First-principles data

TlK2RbCl4 (P2/m)
functional: DFT (PBEsol)
bulk elastic modulus: 19 GPa

Al11NbCa (C2/m)
functional: r2SCAN meta-GGA
bulk elastic modulus: 87 GPa

InGaAlAs3 (Cm)
functional: DFT (PBEsol)
bulk elastic modulus: 65 GPa

GaCa3Ge3 (Imm2)
functional: r2SCAN meta-GGA
bulk elastic modulus: 53 GPa

gamma-Ni2SiO4
functional: r2SCAN+U+rVV10
bulk elastic modulus: 230 GPa
lab value: bulk modulus 223 GPa (spinel)

Zn4Rh5Mn (P4/mmm)
functional: r2SCAN meta-GGA
bulk elastic modulus: 191 GPa

C-type La2O3
functional: r2SCAN meta-GGA
bulk elastic modulus: 119 GPa
lab value: La2O3 (A-type hexagonal, P-3m1): bulk modulus 113 GPa

TaMg2N3 (C2/m)
functional: PET-OMAD-S (machine-learned potential)
bulk elastic modulus: 188 GPa

InPd5Si (P4/mmm)
functional: r2SCAN meta-GGA
bulk elastic modulus: 168 GPa

Mg2Ge2As3P (C2)
functional: r2SCAN meta-GGA
bulk elastic modulus: 62 GPa

Na2UO4 (C2/m)
functional: r2SCAN+rVV10
bulk elastic modulus: 72 GPa

CuGaSnS4 (I-4)
functional: r2SCAN meta-GGA
bulk elastic modulus: 45 GPa

Cu5Pt7 (P4mm)
functional: EAM (force field)
bulk elastic modulus: 202 GPa

Sc4SbTe4 (C2/m)
functional: r2SCAN+rVV10
bulk elastic modulus: 51 GPa

NiCo6Fe (Fm-3m)
functional: r2SCAN meta-GGA
bulk elastic modulus: 206 GPa

PbAl5Ba5 (P-6m2)
functional: r2SCAN meta-GGA
bulk elastic modulus: 31 GPa